First-principles data

[SOGGA] TiSi (space group Cmcm): unit cell volume (Z = 4) = 115.2 Å³
[r²SCAN] BaZn2Si2O7 (space group Cmcm): unit cell volume = 673.0 Å³, number of atoms in the cell = 48
[HSEsol] TaSn (space group Cmmm): unit cell volume (12 atoms) = 269.0 Å³
[PET-OMat-S (machine-learned potential)] W2Cr2P3N (space group P3m1): unit cell volume (8 atoms) = 101.1 Å³
[DFT-LDA] SrCu2O3 (space group Pmmn): unit cell volume (Z = 2) = 151.6 Å³
[GGA-PBEsol] Co4Ni3Pt8 (space group I4/mmm): unit cell volume (Z = 2) = 391.5 Å³
[r2SCANh] ZnTa2O6 (space group P4_2/mnm): unit cell volume = 205.2 Å³, number of atoms in the cell = 18
[r²SCAN] V6IrAl (space group Pm-3): unit cell volume (Z = 1) = 107.8 Å³